Computed values

When GaZrSc₂O in P4/mmm is calculated with SCAN+rVV10, the volume of the unit cell (Z = 1) is 82.70 Å³ and the volume per atom is 16.54 Å³.
We ran MACE-MPA-0+D3(BJ) (machine-learned potential) on wurtzite aluminium nitride in P6₃mc and found that its cell volume V (4 atoms) is 41.68 Å³.
We ran DFT-LDA on Al₃InSe₄ in P6₃mc and found that its cell volume (16 atoms) is 398.4 Å³.
We ran BEEF-vdW on SnCuLu in P6₃/mmc and found that its unit cell volume (Z = 2) is 127.1 Å³.
When Zr2TiPt3GeSi2 in Imm2 is calculated with GGA-PBEsol, the cell volume is 327.0 Å³ and the number of atoms in the cell is 18.
We ran MACE-MPA-0 (machine-learned potential) on SrMg2Ag2Sn2 in R-3m and found that its cell volume V (hexagonal axes, Z = 3) is 520.4 Å³.
We ran SevenNet-0+D3(BJ) (machine-learned potential) on ScSeF in C2/m and found that its cell volume is 214.4 Å³ and its number of formula units Z is 4.
When Bi2GeS5 in R-3m is calculated with r2SCAN+rVV10, the cell volume (hexagonal axes) is 567.4 Å³ and the number of atoms in the cell is 24.
We ran rVV10 on Ta₂Hf₂TeSe in Imma and found that its unit-cell volume is 545.8 Å³ and its number of formula units Z is 4.
When W₂BiSmO₉ in Pnma is calculated with r²SCAN, the unit cell volume (Z = 4) is 736.8 Å³.
We ran GGA-PBE on AlAu₂MnV₈ in Pmmm and found that its cell volume (24 atoms) is 340.3 Å³.
We ran PBE+U on NaV2F6 in P4/n and found that its unit cell volume is 253.1 Å³, its number of formula units Z is 2 and its volume per atom is 14.06 Å³.